{"compound": "tetragonal Sr-Sc-Au compound SrScAu2", "space_group": "P4/mmm, no. 123", "method": "r2SCAN", "field gradient Vzz (Sr) [×10²¹ V/m²]": -7.45, "field gradient's asymmetry (Sr)": 0.00, "quadrupole coupling size (Sr) [MHz]": 54.9, "highest NQR line (Sr) [MHz]": 9.16, "field gradient Vzz (Sc) [×10²¹ V/m²]": 1.49, "field gradient's asymmetry (Sc)": 0.00}
{"compound": "hexagonal nickel niobium sulfide NiNb3S6", "space_group": "P6322, no. 182", "method": "r2SCAN", "net moment [μB per atom]": 0.00}
{"compound": "orthorhombic yttrium magnesium aluminum selenide YMgAlSe4", "space_group": "Imma, no. 74", "system": "Al vacancy defect", "method": "r2SCAN+rVV10 with HSE06 band edges", "remark": "further charges may be stable", "transition level above valence band (+3/+2) [eV]": 0.07, "transition level below conduction band (+3/+2) [eV]": 1.33, "transition level above valence band (+2/+1) [eV]": 0.34, "transition level below conduction band (+2/+1) [eV]": 1.06}
{"compound": "hexagonal aluminum germanide AlGe5", "space_group": "P63/mmc, no. 194", "method": "r2SCAN", "volume [Å³ per atom]": 23.4}
{"compound": "orthorhombic terbium rhenium carbide Tb2ReC2", "space_group": "Pnma, no. 62", "method": "r2SCAN", "shear modulus [GPa]": 76.9, "Young's modulus [GPa]": 193, "Poisson ratio": 0.25, "density [g/cm³]": 10.5, "hydrostatic bulk modulus [GPa]": 129, "universal anisotropy index": 0.31}
{"compound": "rhombohedral strontium indium rhodium oxide Sr3InRhO6", "space_group": "R-3c, no. 167", "system": "CB electrons", "method": "HSE06 with spin–orbit coupling", "Seebeck coefficient at 300 K (doping 1e+18 per cm³) [μV/K]": -382, "Seebeck coefficient at 300 K (doping 1e+19 per cm³) [μV/K]": -194, "Seebeck coefficient at 300 K (doping 1e+20 per cm³) [μV/K]": -59}
{"compound": "Pb3CdSeTe3", "space_group": "Cm", "system": "+2% biaxial strain in the (001) plane", "method": "r2SCAN", "mean electron mass [electron masses]": 0.20}
{"compound": "triclinic Ca-Mg compound Ca13Mg2", "space_group": "P-1, no. 2", "method": "r2SCAN", "field gradient Vzz (Mg) [×10²¹ V/m²]": -0.17, "field gradient's asymmetry (Mg)": 0.15, "quadrupole coupling size (Mg) [MHz]": 0.804, "highest NQR line (Mg) [MHz]": 0.240}
{"compound": "W2MoTe2Se4", "space_group": "P3m1", "method": "r2SCAN+rVV10 shifted to the HSE06 gap", "computed onset above band gap [eV]": 0.72, "onset of direct absorption at 10 per μm [eV]": 1.75, "direct absorption at 589 nm [per μm]": 17, "efficiency of an ideal solar cell 0.5 μm thick by direct absorption [%]": 13.5}
{"compound": "P42/mnm CrO2(100) on C2/m NbSb2(20-1)", "method": "r2SCAN+rVV10", "work of separation [J/m²]": 1.78, "shortest distance across [Å]": 1.85, "contact potential [eV]": 1.73}
{"compound": "Na4Mn3TiSe8", "space_group": "R-3m", "method": "r2SCAN", "site moments (Mn) [μB]": 4.11, "site moments (Ti) [μB]": 0.36}
{"compound": "monoclinic tantalum nickel telluride Ta2NiTe6", "space_group": "C2/m, no. 12", "method": "r2SCAN+rVV10", "interband ε2 (3 eV)": 10, "interband ε2 (5 eV)": 9.8}